First-principles data

Formula  Space group  Theory  Result
rhombohedral Sb2TeI  R-3m, #166  r2SCAN+rVV10  cell volume (hexagonal axes) 844.6 Å³; number of atoms in the cell 24
gamma′-GaSe  R-3m  r2SCAN+D3(BJ)  volume of the unit cell (hexagonal axes, 12 atoms) 294.8 Å³
tetragonal Zr2N2O  I4/mmm, #139  MACE-MPA-0 (machine-learned potential)  volume of the unit cell 182.8 Å³; number of atoms in the cell 10
trigonal AlGa  P-3m1, #164  PET-MAD-S 1.6 (machine-learned potential)  conventional cell volume 100.1 Å³; number of formula units Z 3; volume per atom 16.69 Å³